DFT results

* tetragonal Ca₃Co(SeO₃)₄ in I4₁/a: r2SCAN+U effective DOS Nv (T = 300 K) 4.4e+20 cm⁻³, valence-band separation Ev1 − Ev2 within the VBM spin channel 0.00 eV, depth of the opposite-spin valence-band top below the VBM 0.55 eV
* Ba2Ni3Fe8Sb2O22 in C2/m: r2SCAN+U effective DOS Nv (T = 300 K) 8.5e+19 cm⁻³, valence-band separation Ev1 − Ev2 within the VBM spin channel 0.03 eV, depth of the opposite-spin valence-band top below the VBM 0.41 eV
* Cs3NaNp3S8 in R-3m: r2SCAN+rVV10 effective DOS Nv (T = 300 K) 1.8e+20 cm⁻³, valence-band separation Ev1 − Ev2 within the VBM spin channel 0.01 eV, depth of the opposite-spin valence-band top below the VBM 0.04 eV
* Mn4Si7 in P-4c2: r²SCAN effective DOS Nv (T = 300 K) 2.9e+20 cm⁻³, valence-band separation Ev1 − Ev2 within the VBM spin channel 0.00 eV, depth of the opposite-spin valence-band top below the VBM 0.00 eV
* Rb3NpPu3S8 in R-3m: r2SCAN+rVV10 effective DOS Nv (T = 300 K) 7.2e+19 cm⁻³, valence-band separation Ev1 − Ev2 within the VBM spin channel 0.00 eV, depth of the opposite-spin valence-band top below the VBM 1.85 eV
* monoclinic K₂PuO₃ in C2/m: r²SCAN effective DOS Nv (T = 300 K) 2.1e+20 cm⁻³, valence-band separation Ev1 − Ev2 within the VBM spin channel 0.15 eV, depth of the opposite-spin valence-band top below the VBM 2.06 eV
* Mn2Cm3Sb3O14 in R-3m: r2SCAN+U effective DOS Nv (T = 300 K) 4.3e+20 cm⁻³, valence-band separation Ev1 − Ev2 within the VBM spin channel 0.00 eV, depth of the opposite-spin valence-band top below the VBM 0.59 eV
* monoclinic LiIn₂NpCl₆ in C2/m: r2SCAN+rVV10 effective DOS Nv (T = 300 K) 1e+21 cm⁻³, valence-band separation Ev1 − Ev2 within the VBM spin channel 0.10 eV, depth of the opposite-spin valence-band top below the VBM 1.54 eV
* monoclinic NiB₁₂H₁₂ in C2/c: r2SCAN+rVV10 effective DOS Nv (T = 300 K) 2.6e+20 cm⁻³, valence-band separation Ev1 − Ev2 within the VBM spin channel 0.00 eV, depth of the opposite-spin valence-band top below the VBM 0.26 eV
* trigonal K₃Mg₂VF₉ in P3̄m1: r2SCAN+U effective DOS Nv (T = 300 K) 5.4e+21 cm⁻³, valence-band separation Ev1 − Ev2 within the VBM spin channel 0.00 eV
* Li2GdIO6 in R-3: r²SCAN effective DOS Nv (T = 300 K) 2.8e+20 cm⁻³, valence-band separation Ev1 − Ev2 within the VBM spin channel 0.00 eV, depth of the opposite-spin valence-band top below the VBM 0.11 eV
* monoclinic MgVF₆ in C2: r2SCAN+U effective DOS Nv (T = 300 K) 4e+20 cm⁻³, valence-band separation Ev1 − Ev2 within the VBM spin channel 2.55 eV, depth of the opposite-spin valence-band top below the VBM 2.62 eV